Simulation summary

We ran r²SCAN on orthorhombic CuS$_{2}$Y (Pnma, #62) and found that its unit-cell volume (Z = 4) is 331.2 Å³ and its volume per atom is 20.70 Å³.

When hexagonal InNiY (P$\bar{6}$2m, #189) is calculated with r²SCAN, the unit cell volume is 180.3 Å³ and the number of formula units Z is 3.

When ZnBe3Se4 (P-43m) is calculated with r²SCAN, the cell volume V is 148.3 Å³ and the number of formula units Z is 1.

We ran PET-OMat-S (machine-learned potential) on hexagonal MoN$_{5}$W$_{4}$ (P$\bar{6}$m2, #187) and found that its volume of the conventional unit cell is 103.3 Å³ and its number of formula units Z is 1.

We ran GGA-PBEsol on Li2SO4·H2O (P21) and found that its unit cell volume (20 atoms) is 206.8 Å³ and its volume per atom is 10.34 Å³.

When orthorhombic As$_{3}$BiMn$_{2}$Sr$_{2}$ (Imm2, #44) is calculated with r²SCAN, the unit cell volume is 400.3 Å³ and the number of formula units Z is 2.

When tetragonal O$_{9}$Pb$_{3}$Ti$_{2}$Zr (P4mm, #99) is calculated with SevenNet-l3i5 (machine-learned potential) (remark: doubtful: it relaxed to a cell whose proportions differ from the given one's by over 8%), the unit-cell volume is 217.6 Å³, the number of atoms in the cell is 15 and the volume per atom is 14.51 Å³.

We ran GGA-PBE on cubic ordered BaTe$_{0.25}$Se$_{0.75}$ (Pm$\bar{3}$m, #221) and found that its cell volume is 312.3 Å³ and its number of atoms in the cell is 8.

When LaNi2Al (Pmmn) is calculated with r²SCAN, the unit cell volume (8 atoms) is 148.0 Å³.

When tetragonal Li$_{3}$Zn (I4/mmm, #139) is calculated with PET-MAD-S 1.6 (machine-learned potential), the unit cell volume is 131.8 Å³, the number of atoms in the cell is 8 and the volume per atom is 16.47 Å³.

When orthorhombic CHfN$_{2}$Ti$_{2}$ (Imm2, #44) is calculated with PET-OMAD-S (machine-learned potential), the volume of the unit cell is 123.4 Å³ and the number of formula units Z is 2.

We ran LDA on YInGa2N4 (P3m1) and found that its unit cell volume (Z = 1) is 108.9 Å³ and its volume per atom is 13.61 Å³.

When rutile-type iridium(IV) oxide is calculated with r²SCAN, the cell volume V (6 atoms) is 63.66 Å³.

We ran PET-MAD-S 1.6+D3(BJ) (machine-learned potential) on tetragonal zirconium silicon sulfide (P4/nmm, #129) and found that its cell volume (Z = 2) is 100.7 Å³ and its volume per atom is 16.78 Å³.

When monoclinic AlIn$_{5}$PSb$_{5}$ (Cm, #8) is calculated with LDA, the cell volume is 749.7 Å³, the number of atoms in the cell is 24 and the volume per atom is 31.24 Å³.

We ran LAK on cubic ordered AlAs$_{0.25}$P$_{0.75}$ (P$\bar{4}$3m, #215) and found that its unit cell volume (8 atoms) is 171.4 Å³.

We ran PBE+D3(BJ) on 1T-SnSe2 (P-3m1) (remark: doubtful) and found that its volume of the unit cell is 76.42 Å³, its number of atoms in the cell is 3 and its volume per atom is 25.47 Å³.

We ran GFN1-xTB (tight binding) on Ru (Fm-3m) and found that its volume of the conventional unit cell (4 atoms) is 56.27 Å³.

When monoclinic Ag$_{5}$Sn (C2/m, #12) is calculated with TPSS, the unit-cell volume (Z = 2) is 216.3 Å³.

We ran r²SCAN on Ti3C2 (P-3m1) and found that its conventional cell volume is 60.35 Å³, its number of atoms in the cell is 5 and its volume per atom is 12.07 Å³.

We ran r²SCAN on tetragonal B$_{4}$GdIr$_{4}$ (P4$_{2}$/n, #86) and found that its unit-cell volume (Z = 2) is 230.0 Å³.

When tetragonal B$_{2}$Cr$_{5}$Si (I4/mcm, #140) is calculated with r²SCAN, the cell volume is 334.1 Å³ and the number of atoms in the cell is 32.

When cubic O$_{6}$SbSr$_{2}$Y (Fm$\bar{3}$m, #225) is calculated with r²SCAN, the unit cell volume is 573.2 Å³ and the number of atoms in the cell is 40.

When monoclinic Bi$_{2}$HgO$_{4}$ (P2$_{1}$/c, #14) is calculated with r2SCAN+rVV10, the unit-cell volume (Z = 2) is 241.6 Å³.